InTe (space group Fm-3m) by r2SCAN → volume of the conventional unit cell 242.0 Å³, number of formula units Z 4
In4AlAs5 (space group R3m) by PET-MAD-S 1.6+D3(BJ) (machine-learned potential) → volume of the conventional unit cell (hexagonal axes, 30 atoms) 805.6 Å³
trigonal ordered Rb0.5Li2.5Bi (space group P3m1, trigonal) by PBEsol+D3(BJ) → volume of the conventional unit cell (8 atoms) 197.8 Å³
cubic Li2MgPb (space group Fm-3m, cubic) by revPBE → volume of the conventional unit cell (Z = 4) 333.5 Å³
pseudobrookite ferric titanate by PBE → volume of the conventional unit cell (32 atoms) 370.2 Å³, volume per atom 11.57 Å³
BaMn2SbAs (space group I4mm) by HSE06 (remark: not the ground state; doubtful: it relaxed to a cell whose proportions differ from the given one's by over 8%) → volume of the conventional unit cell 273.5 Å³, number of formula units Z 2
Ti6Cd2Cu (space group Fmmm) by PET-MAD-S 1.6 (machine-learned potential) → volume of the conventional unit cell 616.4 Å³, number of formula units Z 4
chalcopyrite ZnSiSb2 by r2SCAN → volume of the conventional unit cell (Z = 4) 439.4 Å³